Calculated properties

Calculations on AlZn₂AuY₄ (space group R3̄m) with r2SCAN meta-GGA yield a formation energy relative to the convex hull of 18 meV/atom, a cohesive energy per atom of 3.84 eV per atom, a N(EF) of 0.59 per eV per atom, a Sommerfeld constant without mass enhancement of 11.04 mJ/(mol K²), a density of 6.41 g/cc and a ΔHf (incl. SOC) of -0.549 eV per atom.
Calculations on Ni₂B (space group I4/mcm) with r2SCAN meta-GGA yield a constant-volume heat capacity at 50 K of 6.6 J/(mol K), a constant-volume heat capacity at 100 K of 25.5 J/(mol K), a constant-volume heat capacity at 200 K of 50.4 J/(mol K), a constant-volume heat capacity at 298 K of 61.5 J/(mol K), a constant-volume heat capacity at 600 K of 71.1 J/(mol K) and a constant-volume heat capacity at 1000 K of 73.5 J/(mol K). When it is measured, the heat capacity is 63.6 J/(mol K) (298 K).
Calculations on Ni2Al3 with Au on 1 of 8 Ni sites with r2SCAN meta-GGA yield a volume change on formation from the elements of -0.882 %, a formation energy of -0.607 eV/atom and an energy above the convex hull of competing phases of 0.015 eV/atom.
With r2SCAN meta-GGA, we obtain for LuAsO₄ (space group I4₁/amd) a constant-volume heat capacity at 50 K of 18.0 J/(mol K), a constant-volume heat capacity at 100 K of 49.8 J/(mol K), a constant-volume heat capacity at 200 K of 88.8 J/(mol K), a constant-volume heat capacity at 298 K of 109.8 J/(mol K), a constant-volume heat capacity at 600 K of 135.6 J/(mol K) and a constant-volume heat capacity at 1000 K of 144.0 J/(mol K).
With PBEsol+DMFT, we obtain for RuW₂ (space group P4/mmm) an electronic heat capacity coefficient of 9.666 mJ/(mol K²).
With r2SCAN meta-GGA, we obtain for Bi₃TlF₁₀ (space group Fm3̄m) a constant-volume heat capacity at 50 K of 104 J/(mol K), a constant-volume heat capacity at 100 K of 209 J/(mol K), a constant-volume heat capacity at 200 K of 295 J/(mol K), a constant-volume heat capacity at 298 K of 322 J/(mol K), a constant-volume heat capacity at 600 K of 342 J/(mol K) and a constant-volume heat capacity at 1000 K of 347 J/(mol K).
Calculations on In₈Ag₂Cu₃ (space group Cmmm) with r2SCAN meta-GGA yield a formation energy relative to the convex hull of 73 meV/atom, a cohesive energy per atom of 2.82 eV per atom, a N(EF) of 0.32 per eV per atom, a Sommerfeld constant without mass enhancement of 9.8 mJ/(mol K²) and a density of 8.02 g/cc.
Calculations on Pt₅Pd₃ (space group P4/mmm) with r2SCAN meta-GGA yield a formation energy relative to the convex hull of 13 meV/atom, a cohesive energy per atom of 5.11 eV per atom, a N(EF) of 1.60 per eV per atom, a Sommerfeld constant without mass enhancement of 30.16 mJ/(mol K²) and a density of 17.75 g/cc.
Calculations on Ra₃Tl₂O₆ (space group I4/mmm) with r2SCAN meta-GGA yield a formation energy relative to the convex hull of 0.0 meV/atom, a cohesive energy per atom of 4.18 eV per atom, a N(EF) of 0.07 per eV per atom, a Sommerfeld constant without mass enhancement of 2.0 mJ/(mol K²), a density of 9.18 g/cc and a ΔHf (incl. SOC) of -1.841 eV per atom.
Calculations on SnTiS₂Se₂ (space group Cm) (-2.4% axial strain in the [010] direction) with PBEsol+DMFT yield an electronic heat capacity coefficient of 2.718 mJ/(mol K²).
Calculations on Pd3Pt2Sn2 (space group C2/m) with r2SCAN meta-GGA yield a formation energy relative to the convex hull of 77 meV/atom, a cohesive energy per atom of 4.73 eV per atom, a N(EF) of 0.37 per eV per atom, a Sommerfeld constant without mass enhancement of 6.02 mJ/(mol K²), a density of 13.43 g/cc and a ΔHf (incl. SOC) of -0.396 eV per atom.
Calculations on Rh₂YB₂C (space group I4/mmm) with r2SCAN meta-GGA yield a vibrational entropy at 50 K of 10.2 J/(mol K), a vibrational entropy at 100 K of 37.2 J/(mol K), a vibrational entropy at 200 K of 90.6 J/(mol K), a vibrational entropy at 298 K of 133.2 J/(mol K), a vibrational entropy at 600 K of 222.6 J/(mol K) and a vibrational entropy at 1000 K of 294.6 J/(mol K).
With PBEsol+DMFT, we obtain for TaCo2 (space group Fd-3m) an electronic heat capacity coefficient of 17.829 mJ/(mol K²).
With r2SCAN meta-GGA, we obtain for RhRu₅ (space group Cm) a formation energy relative to the convex hull of 7 meV/atom, a cohesive energy per atom of 6.15 eV per atom, a N(EF) of 0.82 per eV per atom, a Sommerfeld constant without mass enhancement of 11.58 mJ/(mol K²) and a density of 12.45 g/cc.
Calculations on Be2TeS (space group I-42d) with r2SCAN meta-GGA yield a constant-volume heat capacity at 50 K of 13.6 J/(mol K), a constant-volume heat capacity at 100 K of 33.2 J/(mol K), a constant-volume heat capacity at 200 K of 62.4 J/(mol K), a constant-volume heat capacity at 298 K of 78.4 J/(mol K), a constant-volume heat capacity at 600 K of 93.6 J/(mol K) and a constant-volume heat capacity at 1000 K of 97.6 J/(mol K).
Calculations on SrNiAuGa2 (space group P4/nmm) with r2SCAN meta-GGA yield a formation energy relative to the convex hull of 68 meV/atom, a cohesive energy per atom of 3.64 eV per atom, a N(EF) of 0.46 per eV per atom, a Sommerfeld constant without mass enhancement of 5.45 mJ/(mol K²), a density of 8.19 g/cc and a ΔHf (incl. SOC) of -0.540 eV per atom.
With r2SCAN meta-GGA, we obtain for AuNi₃La₄ (space group Pmm2) a formation energy relative to the convex hull of 22 meV/atom, a cohesive energy per atom of 4.54 eV per atom, a N(EF) of 0.80 per eV per atom, a Sommerfeld constant without mass enhancement of 15.12 mJ/(mol K²), a density of 8.02 g/cc and a ΔHf (incl. SOC) of -0.414 eV per atom.
With PBEsol+DMFT, we obtain for VWO5 (space group C2/c) an electronic heat capacity coefficient of 13.020 mJ/(mol K²).
Calculations on NiCuSr₂N₂ (space group Pmmm) with r2SCAN meta-GGA yield a formation energy relative to the convex hull of 27 meV/atom, a cohesive energy per atom of 4.20 eV per atom, a N(EF) of 0.26 per eV per atom, a Sommerfeld constant without mass enhancement of 3.72 mJ/(mol K²) and a density of 5.32 g/cc.
Calculations on GdNHBr (space group P6₃mc) with r2SCAN+rVV10 yield a constant-volume heat capacity at 50 K of 25.2 J/(mol K), a constant-volume heat capacity at 100 K of 43.6 J/(mol K), a constant-volume heat capacity at 200 K of 63.6 J/(mol K), a constant-volume heat capacity at 298 K of 74.8 J/(mol K), a constant-volume heat capacity at 600 K of 86.4 J/(mol K) and a constant-volume heat capacity at 1000 K of 91.2 J/(mol K).
Calculations on ScY₃S₄ (space group Pm3̄m) with PET-OMAD-S (machine-learned potential) yield an average linear thermal expansion coefficient at 300 K of 10.53 10⁻⁶/K, a mode-averaged Grüneisen parameter at T = 300 K of 1.660, a Cp at 300 K of 184.48 J/(mol K) and a S at 298.15 K of 229.44 J/(mol K).
With r2SCAN meta-GGA, we obtain for NiTmSi₂ (space group Cmcm) a formation energy relative to the convex hull of 0.0 meV/atom, a N(EF) of 0.32 per eV per atom, a Sommerfeld constant without mass enhancement of 3.00 mJ/(mol K²) and a density of 7.54 g/cc.
With r2SCAN+rVV10, we obtain for Ca2IrAl (space group R3m) a formation energy relative to the convex hull of 55 meV/atom, a cohesive energy per atom of 4.42 eV per atom, a N(EF) of 0.59 per eV per atom, a Sommerfeld constant without mass enhancement of 5.60 mJ/(mol K²), a density of 4.38 g/cc and a ΔHf (incl. SOC) of -0.465 eV per atom.
Calculations on ε-TiO with PBEsol+DMFT yield an electronic heat capacity coefficient of 0.526 mJ/(mol K²).
Calculations on CuYGe (space group P6₃/mmc) with r2SCAN meta-GGA yield a formation energy relative to the convex hull of 0.0 meV/atom, a cohesive energy per atom of 4.73 eV per atom, a N(EF) of 0.31 per eV per atom, a Sommerfeld constant without mass enhancement of 2.22 mJ/(mol K²) and a density of 6.52 g/cc.
Calculations on TiPdMnSe₄ (space group Cm) with r2SCAN meta-GGA yield a vibrational entropy at 50 K of 32.9 J/(mol K), a vibrational entropy at 100 K of 98.0 J/(mol K), a vibrational entropy at 200 K of 197.4 J/(mol K), a vibrational entropy at 298 K of 262.5 J/(mol K), a vibrational entropy at 600 K of 381.5 J/(mol K) and a vibrational entropy at 1000 K of 469.7 J/(mol K).
Calculations on Sr2RhPt3Ge4 (space group P-4m2) with r2SCAN meta-GGA yield a formation energy relative to the convex hull of 13 meV/atom, a cohesive energy per atom of 5.00 eV per atom, a N(EF) of 0.45 per eV per atom, a Sommerfeld constant without mass enhancement of 10.6 mJ/(mol K²), a density of 9.90 g/cc and a ΔHf (incl. SOC) of -0.830 eV per atom.
Calculations on AgRhBa₃ (space group P2₁/m) with r2SCAN meta-GGA yield a formation energy relative to the convex hull of 59 meV/atom, a cohesive energy per atom of 3.07 eV per atom, a N(EF) of 0.61 per eV per atom, a Sommerfeld constant without mass enhancement of 7.20 mJ/(mol K²) and a density of 5.54 g/cc.
Calculations on Ag₂PdSr₈ (space group C2/m) with r2SCAN meta-GGA yield a formation energy relative to the convex hull of 34 meV/atom, a cohesive energy per atom of 2.41 eV per atom, a N(EF) of 0.72 per eV per atom, a Sommerfeld constant without mass enhancement of 18.7 mJ/(mol K²) and a density of 3.54 g/cc.
With r2SCAN+rVV10, harmonic, at constant volume, we obtain for BiIn₄P₃ (space group Amm2) a harmonic vibrational heat capacity at 298 K calculated with r2SCAN of 185.6 J/(mol K).
With PBEsol+DMFT, we obtain for the (010) face of Ni₅Si (space group Pmmn) (10.9 Å thin film) an electronic heat capacity coefficient of 33.618 mJ/(mol K²).
Calculations on Pt₂RhMg₃Y₃ (space group P6̄2m) with r2SCAN meta-GGA yield a formation energy relative to the convex hull of 10 meV/atom, a cohesive energy per atom of 4.70 eV per atom, a N(EF) of 0.60 per eV per atom, a Sommerfeld constant without mass enhancement of 12.78 mJ/(mol K²), a density of 7.29 g/cc and a ΔHf (incl. SOC) of -0.879 eV per atom.